r2SCAN with HSE06 band edges run on 4H-SiC, Cd-for-C substitution (Cd(C)), 2b site at fractional coordinates 1/3, 2/3, 0.44, optimal growth conditions for forming this defect (remark: further charges may be stable) finished: formation energy with Fermi level in mid gap = 9.11 eV
DFT-LDA run on Au1 Bi1 Rb2 (space group No. 63), Mg-for-Au substitution (Mg(Au)), Mg doping level: 25% finished: calculated widest gap near the Fermi level = 0.354 eV, calculated gap between filled and empty levels = 0.000 eV
SCAN0 run on Ac2SiBr2 (space group P-3m1) finished: calculated band gap = 1.68 eV
r²SCAN run on C1 Ru1 Y2 Zn1 (space group No. 123) finished: bulk modulus = 117 GPa
r2SCAN+rVV10 run on a-(Nb2O5)0.5(La2O3)0.27(Al2O3)0.23 (remark: a learned potential made the glass) finished: mean Born charge (Al) = 3.17 e, mean Born charge (La) = 4.36 e, mean Born charge (Nb) = 5.50 e, mean Born charge (O) = -2.34 e
r2SCAN+rVV10 run on Bi3 P1 Sr6 (space group No. 14) finished: electron effective mass = 0.15 m_e
r2SCAN+rVV10 run on Ga1 In3 N3 Sb1 (space group No. 156), uniaxially strained by +1.5% along [0001] finished: density of states within about 0.2 eV of the Fermi level = 0.166 states/eV per atom, energy relative to the unstrained cell = 0.617 meV/atom, uniaxial stress, positive in tension = 0.924 GPa
r²SCAN run on tetragonal WSi2 (space group No. 139) finished: least plasma energy over polarisations = 2.62 eV, ratio of the second-greatest to the greatest of the three principal plasma energies = 0.89, share of sunlight that a flat surface absorbs = 57 %, transmittance of daylight through a film 10 nm thick = 26 %, plasmonic quality −ε1/ε2 at 633 nm = 0.00, reflectance at 633 nm = 44 %